Calculated properties

A15 V3Au by MS1 → electronic density of states near the Fermi level (within about 0.4 eV) 1.280 states/eV per atom
C15 Mg2Th by PBEsol+SOC → electronic density of states near the Fermi level (within about 0.4 eV) 0.974 states/eV per atom
Ti2WGe2 in #127, neutral N at an interstitial site (N_i), 30-atom supercell by rev-vdW-DF2 → electronic density of states near the Fermi level (within about 0.4 eV) 0.544 states/eV per atom
Hf2TaNb3N6 in #156, neutral vacancy on the Nb sublattice (VNb) (site 1 of 3), 48-atom supercell by HSE06 → electronic density of states near the Fermi level (within about 0.4 eV) 0.206 states/eV per atom
Co8Si in I4/mmm, Zn substituting for Co (next to 11 Co and 1 Si), 1 in 24 by PBEsol → electronic density of states near the Fermi level (within about 0.4 eV) 1.144 states/eV per atom, spin polarisation near the Fermi level -49.00 %, net spin magnetization integrated over the cell 31 Bohr magnetons, largest on-site spin moment 1.462 Bohr magnetons
Ga2B3N3As2 in #8 by HSE06 → electronic density of states near the Fermi level (within about 0.4 eV) 0.119 states/eV per atom
Co2PtNi2Al5 in #99, neutral Al antisite on the Ni site (AlNi) (site 1 of 2), 40-atom supercell by HSEsol → electronic density of states near the Fermi level (within about 0.4 eV) 0.289 states/eV per atom
Hf4InGaC2 in #166, 1/1 superlattice by PBEsol → electronic density of states near the Fermi level (within about 0.4 eV) 0.293 states/eV per atom
FePdNi in #107 by r²SCAN → electronic density of states near the Fermi level (within about 0.4 eV) 0.723 states/eV per atom, spin polarisation near the Fermi level -59.41 %, largest on-site spin moment 3.187 Bohr magnetons
TaMoNb4W6 in I4/mmm by HISS+SOC → electronic density of states near the Fermi level (within about 0.4 eV) 0.475 states/eV per atom, ΔH_mix relative to TaNb2W3 (P4/mmm) and MoNb2W3 (P4/mmm) 0.386 meV/atom
CdZnSn2Sb4 in #40 by SOGGA → electronic density of states near the Fermi level (within about 0.4 eV) 0.183 states/eV per atom
L12 PtCu3 by r²SCAN → electronic density of states near the Fermi level (within about 0.4 eV) 0.398 states/eV per atom